{"formula": "rock-salt tin arsenide (SnAs)", "xc": "DFT (PBEsol)", "directionally averaged linear coefficient of thermal expansion (CTE) at room temperature [10⁻⁶/K]": 16.36, "Grüneisen coefficient at a temperature of 300 K": 2.079, "heat capacity Cp at room temperature [J/(mol K)]": 50.68, "entropy (298.15 K) [J/(mol K)]": 84.74}
{"formula": "antiperovskite Ti3InN", "case": "+1% equibiaxial strain in (001)", "xc": "PBEsol+DMFT", "Sommerfeld coefficient γ [mJ/(mol K²)]": 13.850}
{"formula": "La10Au3As8O10", "sg": "I4/m", "xc": "r2SCAN meta-GGA", "hull distance [meV atom⁻¹]": 0.0, "cohesive energy (E_coh) [eV per atom]": 5.73, "electronic density of states at the Fermi level N(EF) [per eV per atom]": 0.06, "unrenormalised electronic heat capacity coefficient [mJ/(mol K²)]": 4.0, "theoretical density [g/cm³]": 6.93, "formation enthalpy with spin-orbit coupling [eV per atom]": -2.476}
{"formula": "Ti2NiPt", "sg": "P4/mmm", "xc": "r2SCAN meta-GGA", "hull distance [meV atom⁻¹]": 63, "cohesive energy (E_coh) [eV per atom]": 5.60, "electronic density of states at the Fermi level N(EF) [per eV per atom]": 0.74, "unrenormalised electronic heat capacity coefficient [mJ/(mol K²)]": 7.00, "theoretical density [g/cm³]": 10.13, "formation enthalpy with spin-orbit coupling [eV per atom]": -0.670}
{"formula": "CuGaRhO4", "sg": "Imma", "xc": "r2SCAN meta-GGA", "hull distance [meV atom⁻¹]": 35, "cohesive energy (E_coh) [eV per atom]": 4.62, "electronic density of states at the Fermi level N(EF) [per eV per atom]": 0.37, "unrenormalised electronic heat capacity coefficient [mJ/(mol K²)]": 6.16, "theoretical density [g/cm³]": 6.70}
{"formula": "Ir2CoPt", "sg": "R3m", "case": "(11-20) surface, 4.0 Å film", "xc": "PBEsol+DMFT", "Sommerfeld coefficient γ [mJ/(mol K²)]": 52.92}
{"formula": "Fe2B", "sg": "I4/mcm", "case": "at 1.5 GPa", "xc": "PBEsol+DMFT", "Sommerfeld coefficient γ [mJ/(mol K²)]": 35.07, "experimental value": "Fe2B (I4/mcm) at ambient pressure: Sommerfeld coefficient = 10.641 mJ/(mol K²)"}
{"formula": "YNiAl3", "sg": "Pnma", "case": "(001) surface, 5.3 Å film", "xc": "PBEsol+DMFT", "Sommerfeld coefficient γ [mJ/(mol K²)]": 7.460}
{"formula": "MoRe2B4", "sg": "Immm", "xc": "PBEsol+DMFT", "Sommerfeld coefficient γ [mJ/(mol K²)]": 9.205}
{"formula": "amorphous Ge13Te8Se53S26 (at.%)", "xc": "r2SCAN+rVV10", "remark": "a learned potential made the glass", "phonon contribution to the entropy at room temperature [k_B per atom]": 4.81, "zero-point energy [meV atom⁻¹]": 30.5}
{"formula": "ZnRuTeO6", "sg": "P4_2nm", "xc": "r2SCAN meta-GGA", "phonon entropy at 50 K [J/(mol K)]": 6.3, "phonon entropy at 100 K [J/(mol K)]": 30.6, "phonon entropy at 200 K [J/(mol K)]": 94.5, "phonon entropy at 298 K [J/(mol K)]": 153.9, "phonon entropy at 600 K [J/(mol K)]": 286.2, "phonon entropy at 1000 K [J/(mol K)]": 394.2}
{"formula": "silver oxalate", "sg": "P2_1/c", "xc": "r2SCAN meta-GGA", "heat capacity at constant volume (50 K) [k_B per atom]": 0.71, "heat capacity at constant volume (100 K) [k_B per atom]": 1.24, "heat capacity at constant volume (200 K) [k_B per atom]": 1.71, "heat capacity at constant volume (298 K) [k_B per atom]": 2.00, "heat capacity at constant volume (600 K) [k_B per atom]": 2.51, "heat capacity at constant volume (1000 K) [k_B per atom]": 2.78}
{"formula": "Ce3Ga", "sg": "Pm-3m", "xc": "r2SCAN meta-GGA", "hull distance [meV atom⁻¹]": 3, "cohesive energy (E_coh) [eV per atom]": 4.02, "electronic density of states at the Fermi level N(EF) [per eV per atom]": 1.59, "unrenormalised electronic heat capacity coefficient [mJ/(mol K²)]": 15.00, "theoretical density [g/cm³]": 7.84}
{"formula": "Y2Ni4ZnSi3", "sg": "P-4m2", "xc": "r2SCAN meta-GGA", "hull distance [meV atom⁻¹]": 0.0, "cohesive energy (E_coh) [eV per atom]": 4.99, "electronic density of states at the Fermi level N(EF) [per eV per atom]": 0.55, "unrenormalised electronic heat capacity coefficient [mJ/(mol K²)]": 12.9, "theoretical density [g/cm³]": 6.25}
{"formula": "Sc6GaP2", "sg": "Immm", "xc": "r2SCAN meta-GGA", "hull distance [meV atom⁻¹]": 59, "cohesive energy (E_coh) [eV per atom]": 4.67, "electronic density of states at the Fermi level N(EF) [per eV per atom]": 0.63, "unrenormalised electronic heat capacity coefficient [mJ/(mol K²)]": 13.32, "theoretical density [g/cm³]": 3.74}
{"formula": "WPt3Zn2", "sg": "P4/mmm", "xc": "r2SCAN meta-GGA", "hull distance [meV atom⁻¹]": 26, "cohesive energy (E_coh) [eV per atom]": 5.14, "electronic density of states at the Fermi level N(EF) [per eV per atom]": 0.40, "unrenormalised electronic heat capacity coefficient [mJ/(mol K²)]": 5.64, "theoretical density [g/cm³]": 17.09, "formation enthalpy with spin-orbit coupling [eV per atom]": -0.457}